Calculated properties

Within DFT (r2SCAN), Ba$_2$N$_4$TiZr [P4mm] is found to have a minimum titanium–nitrogen bond distance d$_{min}$ of 1.81 Å, a minimum zirconium–nitrogen bond distance d$_{min}$ of 2.00 Å and a minimum barium–nitrogen bond distance d$_{min}$ of 2.80 Å.